First-principles data

intermetallic Lu2MgSn2 in I4/mmm, tetragonal
functional: r2SCAN
ρ: 7.81 g/cm^3
energy relative to the most stable decomposition products: 85 meV atom⁻¹
cohesive energy of the solid: 3.90 eV atom⁻¹
DOS at the Fermi level: 0.48 per eV per atom

lithium magnesium gallium oxide (Li15Mg2Ga15O32) in R-3m, rhombohedral
functional: r2SCAN
ρ: 5.03 g/cm^3
energy relative to the most stable decomposition products: 38 meV atom⁻¹
cohesive energy of the solid: 4.71 eV atom⁻¹

yttrium gold antimonide (Y3Au3Sb4) in I-43d, cubic
functional: r2SCAN
ρ: 9.19 g/cm^3
energy relative to the most stable decomposition products: -44 meV atom⁻¹
cohesive energy of the solid: 4.21 eV atom⁻¹
experiment: density = 9.35 g/cm³ (directly measured density)

praseodymium rhodium arsenide (PrRhAs) in I4_1md, tetragonal
functional: r2SCAN
ρ: 8.21 g/cm^3
energy relative to the most stable decomposition products: 11 meV atom⁻¹
DOS at the Fermi level: 0.50 per eV per atom

TaMoN in P4/nmm
functional: r²SCAN+rVV10
ρ: 13.14 g/cm^3
energy relative to the most stable decomposition products: 12 meV atom⁻¹
cohesive energy of the solid: 7.32 eV atom⁻¹
DOS at the Fermi level: 0.23 per eV per atom

ZrTe2I2 in C2/m, monoclinic
functional: r²SCAN+rVV10
ρ: 5.68 g/cm^3
energy relative to the most stable decomposition products: 13 meV atom⁻¹
cohesive energy of the solid: 3.63 eV atom⁻¹

K4Th3O8 in R-3m
functional: PBE
ρ: 5.43 g/cm^3
cohesive energy of the solid: 5.86 eV atom⁻¹

intermetallic Ba5Bi3 in P6_3/mcm, hexagonal
functional: r2SCAN
ρ: 6.03 g/cm^3
energy relative to the most stable decomposition products: -37 meV atom⁻¹
cohesive energy of the solid: 3.28 eV atom⁻¹
experiment: density = 6.31 g/cm³ (Mn5Si3 type, X-ray diffraction)

ZrSbO3F3 in R3, rhombohedral
functional: r2SCAN
ρ: 4.43 g/cm^3
energy relative to the most stable decomposition products: 85 meV atom⁻¹
cohesive energy of the solid: 5.21 eV atom⁻¹

PdGeF8 in C2, monoclinic
functional: r2SCAN
ρ: 4.69 g/cm^3
cohesive energy of the solid: 3.42 eV atom⁻¹

TiFeNi2 in P4/mmm
functional: r2SCAN
ρ: 7.80 g/cm^3
energy relative to the most stable decomposition products: 68 meV atom⁻¹
cohesive energy of the solid: 4.96 eV atom⁻¹
DOS at the Fermi level: 0.38 per eV per atom

Ca4SbAsO in P4/nmm, tetragonal
functional: r²SCAN+rVV10
ρ: 3.71 g/cm^3
energy relative to the most stable decomposition products: 2 meV atom⁻¹
cohesive energy of the solid: 4.44 eV atom⁻¹